Simulation summary

| compound | symmetry | functional | average volume per atom [Å^3/atom] |
|---|---|---|---|
| MoV<sub>2</sub> | Fd-3m, No. 227 | MACE-MPA-0 (machine-learned potential) | 14 |